Calculated properties

Q: What does DFT-r2SCAN give for Pt4Cu3Sb in I4/mmm?
A: The magnetic moment is 0.0 μB/atom.

Task: estimate the DFT-r2SCAN result for tetragonal Ru2Co5Ni in I4/mmm.
Answer: magnetic moment 1.6 μB/atom

Q: What does DFT-r2SCAN give for Co2FeSi in Fm-3m?
A: The magnetic moment is 1.5 μB/atom.
Experiment gives it a saturation moment per atom of 1.49 μB (bulk).

Q: What does DFT-r2SCAN give for cubic ScCu4In in F-43m?
A: The magnetic moment is 0.0 μB/atom.

Q: What does DFT-r2SCAN give for Ba4Ce4O11(O2) in Pm?
A: The magnetic moment is 0.0 μB/atom.

Q: What does BEEF-vdW give for L12 CrPt3 (+1.5% biaxial strain in the (001) plane, other dimensions held)?
A: The magnetic moment is 0.7 μB/atom.
In the lab, unstrained CrPt3 (Cu3Au type, Pm-3m) shows a saturation moment per atom of 0.545 μB (0 K, ordered state).

Task: estimate the vdW-DF3-opt2 result for La4S2Br3 in P-3m1.
Answer: magnetic moment 0.0 μB/atom

Task: estimate the DFT-HSE06 result for trigonal Al4Ir2O9 in P-3c1.
Answer: magnetic moment 0.0 μB/atom